Simulation summary

Compound & Space group & System & Functional & Remark & Result & experiment \\
\hline
Ca$_3$ZrZn$_4$ & No. 123 & - & r²SCAN & - & wavelength of the reflectance dip 520 nm; reflectance at the dip 46 % & - \\
crystalline MoRe in contact with a-HfO$_2$, with 2 interfacial O atoms per nm² & - & - & r²SCAN with HSE06 band edges & a learned potential made the glass; doubtful & Schottky barrier height for holes 3.587 eV & - \\
C22H20F4I2N4O2 & P-1 & - & r²SCAN+rVV10 & - & closest C–I contact distance 2.11 angstrom & - \\
interface of PbHfO$_3$ with Ba$_{0.5}$Sr$_{0.5}$Sn$_{0.5}$Ti$_{0.5}$O$_3$, coherently strained to (001)-oriented PbHfO$_3$ & - & - & a dielectric-dependent hybrid with spin–orbit coupling & this method failed a lab check: barrier for electrons & CBM of the second layer relative to the first layer 0.448 eV & - \\
Ca$_4$MgAl$_2$Si$_3$O$_{14}$ & No. 1 & - & r²SCAN & - & E$_{hull}$ 35 meV/atom; cohesive energy E$_c$ 6.22 eV/atom; volumetric mass density 3.00 g cm⁻³ & Ca4MgAl2Si3O14 (melilite, P-421m): density 2.95 g/cm³ \\
matlockite-type BaFCl & P4/nmm & neutral F vacancy, 24-atom cell, from the pure elements & SevenNet-0 (machine-learned potential) & - & formation enthalpy 4.9 eV & - \\
CaCd2O3 & P-3m1 & - & r²SCAN shifted to the HSE06 gap & - & long-wavelength refractive index 2.09; optical dielectric constant 4.37; refractive index n (λ = 589 nm) 2.18; optical anisotropy Δn in the long-wavelength limit 0.021; birefringence at a wavelength of 589 nm 0.028; direct-transition absorption onset at α = 1 × 10⁴ cm⁻¹ 3.17 eV & - \\
Li$_2$Cu & No. 69 & spin-orbit: if heavy & linear response in r²SCAN & - & electron-phonon coupling constant 0.33 & - \\